{"compound": "Zn3GaAl12", "space_group": "P4/mmm", "method": "r²SCAN", "free-carrier plasma frequency [eV]": 10.78, "Fermi velocity vF (rms) [×10⁵ m/s]": 14.6, "product of resistivity and mean free path [×10⁻¹⁶ Ω m²]": 6.42, "minimum plasma frequency [eV]": 10.53, "maximum plasma energy ħω_p [eV]": 10.91, "resistivity–mean free path product along the best axis [×10⁻¹⁶ Ω m²]": 6.24}
{"compound": "FrLiAmO3", "space_group": "Cmcm", "method": "r²SCAN", "free-carrier plasma frequency [eV]": 1.93, "Fermi velocity vF (rms) [×10⁵ m/s]": 3.13, "product of resistivity and mean free path [×10⁻¹⁶ Ω m²]": 45.6, "minimum plasma frequency [eV]": 0.09, "maximum plasma energy ħω_p [eV]": 2.92, "resistivity–mean free path product along the best axis [×10⁻¹⁶ Ω m²]": 20.5}
{"compound": "La3MgNi3", "space_group": "Cmcm", "method": "r²SCAN", "free-carrier plasma frequency [eV]": 2.76, "Fermi velocity vF (rms) [×10⁵ m/s]": 2.83, "product of resistivity and mean free path [×10⁻¹⁶ Ω m²]": 19.6, "minimum plasma frequency [eV]": 2.45, "maximum plasma energy ħω_p [eV]": 3.18, "resistivity–mean free path product along the best axis [×10⁻¹⁶ Ω m²]": 16.2}
{"compound": "Sr3ScV2O9", "space_group": "P-3m1", "method": "r²SCAN+U", "free-carrier plasma frequency [eV]": 1.53, "Fermi velocity vF (rms) [×10⁵ m/s]": 2.52, "product of resistivity and mean free path [×10⁻¹⁶ Ω m²]": 56.2, "minimum plasma frequency [eV]": 1.36, "maximum plasma energy ħω_p [eV]": 1.61, "resistivity–mean free path product along the best axis [×10⁻¹⁶ Ω m²]": 51.6}